trigonal As4 Ba1 Mg5 (P$\bar{3}$m1) by r²SCAN => root-mean-square displacement of Ba along one axis at 0 K 0.039 Å, root-mean-square displacement of Mg along one axis at 0 K 0.062 Å, root-mean-square displacement of As along one axis at 0 K 0.043 Å
triclinic calcium triphosphide (CaP$_3$) (P$\bar{1}$) by r²SCAN => root-mean-square displacement of Ca along one axis at 0 K 0.054 Å, root-mean-square displacement of P along one axis at 0 K 0.051 Å
LiFeO2 (Pna21) by r²SCAN+U => root-mean-square displacement of Li along one axis at 0 K 0.081 Å, root-mean-square displacement of Fe along one axis at 0 K 0.041 Å, root-mean-square displacement of O along one axis at 0 K 0.057 Å
tetragonal Ba2 Mo1 O8 W1 (I$\bar{4}$) by r²SCAN => root-mean-square displacement of Ba along one axis at 0 K 0.038 Å, root-mean-square displacement of W along one axis at 0 K 0.033 Å, root-mean-square displacement of Mo along one axis at 0 K 0.038 Å, root-mean-square displacement of O along one axis at 0 K 0.065 Å
orthorhombic barium cuprate (BaCuO$_2$) (Cmcm) by r²SCAN => root-mean-square displacement of Ba along one axis at 0 K 0.040 Å, root-mean-square displacement of Cu along one axis at 0 K 0.041 Å, root-mean-square displacement of O along one axis at 0 K 0.061 Å
hexagonal Fe6 Ge2 Si1 (P$\bar{6}$2m) by r²SCAN => root-mean-square displacement of Fe along one axis at 0 K 0.042 Å, root-mean-square displacement of Ge along one axis at 0 K 0.039 Å, root-mean-square displacement of Si along one axis at 0 K 0.045 Å
triclinic Cr1 Na2 Se6 Ti2 (P$\bar{1}$) by r²SCAN => root-mean-square displacement of Na along one axis at 0 K 0.074 Å, root-mean-square displacement of Cr along one axis at 0 K 0.044 Å, root-mean-square displacement of Ti along one axis at 0 K 0.050 Å, root-mean-square displacement of Se along one axis at 0 K 0.043 Å
Ca2YAgS4 (P2/m) by r²SCAN => root-mean-square displacement of Ag along one axis at 0 K 0.068 Å, root-mean-square displacement of Ca along one axis at 0 K 0.052 Å, root-mean-square displacement of Y along one axis at 0 K 0.041 Å, root-mean-square displacement of S along one axis at 0 K 0.053 Å
trigonal La1 Li2 Na1 P2 (P$\bar{3}$m1) by r²SCAN => root-mean-square displacement of Na along one axis at 0 K 0.068 Å, root-mean-square displacement of Li along one axis at 0 K 0.090 Å, root-mean-square displacement of La along one axis at 0 K 0.036 Å, root-mean-square displacement of P along one axis at 0 K 0.052 Å
Cs2Zn3S4 (Ibam) by r²SCAN+rVV10 => root-mean-square displacement of Cs along one axis at 0 K 0.047 Å, root-mean-square displacement of Zn along one axis at 0 K 0.048 Å, root-mean-square displacement of S along one axis at 0 K 0.054 Å
triclinic Fe1 Mg7 O16 Si4 (P$\bar{1}$) by r²SCAN+U => root-mean-square displacement of Mg along one axis at 0 K 0.050 Å, root-mean-square displacement of Fe along one axis at 0 K 0.041 Å, root-mean-square displacement of Si along one axis at 0 K 0.040 Å, root-mean-square displacement of O along one axis at 0 K 0.053 Å
orthorhombic Ag1 Ba1 La1 S3 (Pnma) by r²SCAN+rVV10 => root-mean-square displacement of Ag along one axis at 0 K 0.045 Å, root-mean-square displacement of Ba along one axis at 0 K 0.042 Å, root-mean-square displacement of La along one axis at 0 K 0.036 Å, root-mean-square displacement of S along one axis at 0 K 0.053 Å
rhombohedral Ge2 Mn1 Se4 (R$\bar{3}$m) by r²SCAN+rVV10 => root-mean-square displacement of Mn along one axis at 0 K 0.045 Å, root-mean-square displacement of Ge along one axis at 0 K 0.047 Å, root-mean-square displacement of Se along one axis at 0 K 0.044 Å
GeIrSe (P21) by r²SCAN => root-mean-square displacement of Ge along one axis at 0 K 0.036 Å, root-mean-square displacement of Ir along one axis at 0 K 0.026 Å, root-mean-square displacement of Se along one axis at 0 K 0.034 Å
hexagonal Ga2 Ni3 Y1 (P6/mmm) by r²SCAN => root-mean-square displacement of Y along one axis at 0 K 0.043 Å, root-mean-square displacement of Ni along one axis at 0 K 0.042 Å, root-mean-square displacement of Ga along one axis at 0 K 0.041 Å
rhombohedral In1 O6 Sb1 Zn2 (R3) by r²SCAN => root-mean-square displacement of Zn along one axis at 0 K 0.043 Å, root-mean-square displacement of In along one axis at 0 K 0.032 Å, root-mean-square displacement of Sb along one axis at 0 K 0.029 Å, root-mean-square displacement of O along one axis at 0 K 0.055 Å
tetragonal Ag2 Cd1 S4 Si1 (I$\bar{4}$2m) by r²SCAN => root-mean-square displacement of Ag along one axis at 0 K 0.057 Å, root-mean-square displacement of Cd along one axis at 0 K 0.048 Å, root-mean-square displacement of Si along one axis at 0 K 0.049 Å, root-mean-square displacement of S along one axis at 0 K 0.054 Å
tetragonal calcium tungstate (CaWO$_4$) (I4$_1$/a) by r²SCAN => root-mean-square displacement of Ca along one axis at 0 K 0.048 Å, root-mean-square displacement of W along one axis at 0 K 0.031 Å, root-mean-square displacement of O along one axis at 0 K 0.059 Å
rhombohedral B6 Ba7 O18 Sn1 (R$\bar{3}$) by r²SCAN => root-mean-square displacement of Ba along one axis at 0 K 0.039 Å, root-mean-square displacement of Sn along one axis at 0 K 0.032 Å, root-mean-square displacement of B along one axis at 0 K 0.055 Å, root-mean-square displacement of O along one axis at 0 K 0.062 Å
hexagonal Cl3 Gd3 O6 W1 (P6$_3$/m) by r²SCAN => root-mean-square displacement of Gd along one axis at 0 K 0.033 Å, root-mean-square displacement of W along one axis at 0 K 0.026 Å, root-mean-square displacement of O along one axis at 0 K 0.054 Å, root-mean-square displacement of Cl along one axis at 0 K 0.053 Å
hexagonal In1 Mo3 Se3 (P6$_3$/m) by r²SCAN => root-mean-square displacement of In along one axis at 0 K 0.067 Å, root-mean-square displacement of Mo along one axis at 0 K 0.033 Å, root-mean-square displacement of Se along one axis at 0 K 0.043 Å
cubic Fe2 N1 Ta4 (Fd$\bar{3}$m) by r²SCAN => root-mean-square displacement of Ta along one axis at 0 K 0.027 Å, root-mean-square displacement of Fe along one axis at 0 K 0.038 Å, root-mean-square displacement of N along one axis at 0 K 0.048 Å
trigonal Ag2 S2 Sr1 (P$\bar{3}$m1) by r²SCAN => root-mean-square displacement of Ag along one axis at 0 K 0.052 Å, root-mean-square displacement of Sr along one axis at 0 K 0.043 Å, root-mean-square displacement of S along one axis at 0 K 0.053 Å
YScO3 (R-3) by r²SCAN => root-mean-square displacement of Y along one axis at 0 K 0.035 Å, root-mean-square displacement of Sc along one axis at 0 K 0.040 Å, root-mean-square displacement of O along one axis at 0 K 0.055 Å